First-principles data

Compound & Space group & Method & States at Fermi level with spin-orbit coupling [per eV per atom] \\
\hline
Al1 Pt2 Sn1 Sr1 & P4/nmm & r2SCAN & 0.58 \\